{"compound": "TiTa₅Ge₃ (titanium tantalum germanide)", "space_group": "No. 146", "method": "HSE06 hybrid DFT", "volume of the conventional unit cell (hexagonal axes, 27 atoms) [Å³]": 482.5}
{"compound": "Ba₂B₆O₉(OH)₄", "space_group": "No. 4", "method": "optB86b-vdW", "unit-cell volume (50 atoms) [Å³]": 493.5}
{"compound": "C-type chromium metaphosphate", "method": "r2SCAN+U", "unit cell volume (156 atoms) [Å³]": 1863}
{"compound": "Pd₂AuH₂ (palladium gold hydride)", "space_group": "No. 139", "method": "r2SCAN meta-GGA", "volume of the conventional unit cell (Z = 2) [Å³]": 108.1, "volume per atom [Å³]": 10.81}